At the DFT (LDA) level, Pb5ZnS5Se in P2 shows a cell volume V (12 atoms) of 294.2 Å³.
At the GFN1-xTB (tight binding) level, TiV5C4 in P4/m shows a unit cell volume of 92.70 Å³ and a number of formula units Z of 1.
At the DFT (r2SCAN) level, monoclinic chromium(II) sulfide shows a conventional cell volume (8 atoms) of 133.7 Å³.
According to MS1, LuTiAl6 in P-6m2 has a unit cell volume of 136.6 Å³ and a number of atoms in the cell of 8.
At the DFT (r2SCAN) level, B3 N3 P4 Se2 in P3 shows a cell volume of 863.3 Å³ and a number of atoms in the cell of 36.
According to DFT-PBE, ThCr2Si2-type BaRu2As2 in I4/mmm has a cell volume V of 217.0 Å³ and a number of formula units Z of 2.
According to DFT-PBEsol, As1 La4 N1 Sb2 in P2/m has a volume of the unit cell of 223.1 Å³ and a number of atoms in the cell of 8.
At the DFT (r2SCAN) level, Ba1 Ge3 Mg5 in Pnma shows a cell volume (Z = 4) of 822.2 Å³ and a volume per atom of 22.84 Å³.
According to DFT-PBEsol, HfZr5In4 in P4/mmm has a cell volume V of 215.2 Å³ and a number of atoms in the cell of 10.
According to DFT (r2SCAN), SrCu2S2 in I41/amd has a cell volume of 442.0 Å³ and a number of atoms in the cell of 20.
At the r2SCAN+rVV10 level, I2 Se2 Ti1 V1 in Imm2 shows a cell volume V (Z = 4) of 633.4 Å³.
At the DFT-PBEsol level, As1 Ce2 Ga1 Sb4 in I4mm shows a unit cell volume of 378.5 Å³ and a number of atoms in the cell of 16.